DFT results

compound, space group, system, method, remark, result
rhombohedral K₂SrNb₆F₁₈ (potassium strontium niobium fluoride), R3̄, -, DFT-r2SCAN, -, mean Bader basin volume (K) 20.2 Å³; mean Bader basin volume (Sr) 17.4 Å³; mean Bader basin volume (Nb) 12.3 Å³; mean Bader basin volume (F) 15.3 Å³
RuSbP, Pmn21, electrons, r2SCAN+SOC, "The undoped crystal's own electrons and holes change the coefficient by 10 μV/K or more up to 10¹⁸ per cm³ at 300 K, up to 10²⁰ at 600 K and up to 10²⁰ at 900 K, and the second set's often at heavier doping and lower temperature too. Those values hang on the gap, and on giving electrons and holes the same relaxation time. r2SCAN usually makes a gap too narrow. HSE06 gives these bands a gap of 0.61 eV", Seebeck coefficient at 300 K (doping 1e+18 per cm³) -366 μV/K; Seebeck coefficient at 300 K (doping 1e+19 per cm³) -313 μV/K; Seebeck coefficient at 300 K (doping 1e+20 per cm³) -152 μV/K; Seebeck coefficient at 300 K (doping 1e+21 per cm³) -48 μV/K
Ti5GeSb2, I4/mcm, -, DFT-r2SCAN, -, calculated band gap 0.00 eV
cubic Ge₂Si, Fm3̄m, -, DFT-HSE06, doubtful: it relaxed to a cell whose proportions differ from the given one's by over 8%, formation energy 0.53 eV per atom